First-principles data

At the r²SCAN level, Co3VTi2H5 [P4/nmm] shows a unit cell volume of 181.5 Å³, a number of formula units Z of 2 and a volume per atom of 8.250 Å³.
At the GGA-PBE level, Pt2LuB [P6_222] shows a cell volume (12 atoms) of 192.6 Å³.
At the r²SCAN level, Al2Pd2Sr3 [Pbcm] shows a volume of the conventional unit cell of 742.6 Å³ and a number of atoms in the cell of 28.
According to mBEEF, Sc4Sb2PSe [P4/mmm] has a volume of the unit cell (8 atoms) of 180.3 Å³ and a volume per atom of 22.54 Å³.
At the r²SCAN level, Tb2GaTe [Cmcm] shows a unit cell volume (Z = 4) of 426.2 Å³ and a volume per atom of 26.64 Å³.
At the MACE-MPA-0 (machine-learned potential) level, BiZr6Ti [P3] shows a unit-cell volume (24 atoms) of 545.0 Å³.
According to MEAM (force field), NiCoMn2 [Cmmm] has a cell volume V of 92.58 Å³ and a number of atoms in the cell of 8.
According to r²SCAN, Mn5Si3-type Ta5Si3 has a unit cell volume of 254.2 Å³ and a number of formula units Z of 2.
According to GGA-PBEsol, Sn2Pb2SeTe3 [Cm] has a cell volume of 495.7 Å³ and a number of formula units Z of 2.
According to r²SCAN, K2SiO3 [Cmcm] has a unit cell volume of 396.2 Å³ and a number of atoms in the cell of 24.
At the SevenNet-l3i5 (machine-learned potential) level, HfN [P6_3/mmc] shows a volume of the unit cell of 46.77 Å³ and a number of atoms in the cell of 4.
At the r²SCAN level, GaPtRuMg [F-43m] shows a conventional cell volume (16 atoms) of 227.8 Å³ and a volume per atom of 14.24 Å³.
According to r2SCAN+U, TiFe3Na3O8 [P2/m] has a unit cell volume of 169.3 Å³, a number of atoms in the cell of 15 and a volume per atom of 11.29 Å³.
According to r²SCAN, Ga3Mn5Ca2 [I4/mmm] has a unit-cell volume (Z = 2) of 384.4 Å³.
At the r2SCAN+U level, V2FeNiLiO8 [Cm] shows a volume of the conventional unit cell of 290.9 Å³ and a number of formula units Z of 2.
At the r²SCAN level, Au5Ca [F-43m] shows a unit cell volume of 473.4 Å³ and a number of atoms in the cell of 24.